Calculated properties

Formula & Symmetry & Theory & Result \\
\hline
As2 La2 O2 Ti1 Zn1 & P-4m2 & SevenNet-l3i5 (machine-learned potential) & Voigt–Reuss–Hill shear modulus 29.73 GPa; Young's modulus E in the Hill approximation 77.55 GPa; elastic stiffness constant C11 118.6 GPa; elastic stiffness constant C12 52.01 GPa; elastic stiffness constant C13 45.13 GPa; elastic stiffness constant C33 84.03 GPa \\
Au1 Br3 Cs2 Rb2 & Cmmm & PET-OMat-S (machine-learned potential) & Voigt–Reuss–Hill shear modulus 5.33 GPa; Young's modulus E in the Hill approximation 13.67 GPa; ω_max(Γ) of the simulation cell 83.19 cm⁻¹; E_mix (ref. Cs4AuBr3 and Rb4AuBr3, both Cmmm) 7.349 meV per atom; Poisson's ratio (Voigt–Reuss–Hill average) 0.282; polycrystalline P-wave velocity 2.144 km/s \\
Ru2HfSi & P4/mmm & PET-OMAD-S (machine-learned potential) & Voigt–Reuss–Hill shear modulus 127.2 GPa; Young's modulus E in the Hill approximation 323.3 GPa; ω_max(Γ) of the simulation cell 277.1 cm⁻¹; Poisson's ratio (Voigt–Reuss–Hill average) 0.271; polycrystalline P-wave velocity 5.846 km/s; polycrystalline transverse sound velocity 3.277 km/s \\
C3 Sn5 & I-42m & PBEsol & Voigt–Reuss–Hill shear modulus 51.38 GPa; Young's modulus E in the Hill approximation 130.3 GPa; elastic stiffness constant C11 148.3 GPa; elastic stiffness constant C12 66.14 GPa; elastic stiffness constant C13 70.85 GPa; elastic stiffness constant C33 129.8 GPa \\